Calculated properties

At the r2SCAN level, SrNiGaGe₂ [I-4m2, #119] shows an interband part of Im ε(ω) at a photon energy of 0.5 eV of 27, an interband part of Im ε(ω) at a photon energy of 0.75 eV of 36, an interband part of Im ε(ω) at a photon energy of 1 eV of 23, an interband part of Im ε(ω) at a photon energy of 1.25 eV of 27, an interband part of Im ε(ω) at a photon energy of 1.5 eV of 24 and an interband part of Im ε(ω) at a photon energy of 2 eV of 21.